Computed values

Within r2SCAN, ThNiSn (space group F-43m) is found to have an rms atomic displacement of thorium per Cartesian direction at 298 K of 0.070 Å, an rms atomic displacement of nickel per Cartesian direction at 298 K of 0.095 Å and an rms atomic displacement of tin per Cartesian direction at 298 K of 0.076 Å.
Within r2SCAN, Na$_{6}$ZnS$_{4}$ (space group No. 186) is found to have an rms atomic displacement of sodium per Cartesian direction at 298 K of 0.146 Å, an rms atomic displacement of zinc per Cartesian direction at 298 K of 0.111 Å and an rms atomic displacement of sulfur per Cartesian direction at 298 K of 0.117 Å.
Within r2SCAN, La$_{2}$AgP$_{2}$O (space group No. 12) is found to have an rms atomic displacement of lanthanum per Cartesian direction at 298 K of 0.082 Å, an rms atomic displacement of silver per Cartesian direction at 298 K of 0.105 Å, an rms atomic displacement of phosphorus per Cartesian direction at 298 K of 0.095 Å and an rms atomic displacement of oxygen per Cartesian direction at 298 K of 0.090 Å.
Within r2SCAN, Ti$_{2}$B$_{3}$ (space group No. 63) is found to have an rms atomic displacement of titanium per Cartesian direction at 298 K of 0.047 Å and an rms atomic displacement of boron per Cartesian direction at 298 K of 0.058 Å.